{"formula": "Ag2HfP2", "sg": "C2/m, no. 12", "xc": "r²SCAN", "unit cell volume [Å³]": 183.5, "number of formula units Z": 2, "volume per atom [Å³]": 18.35}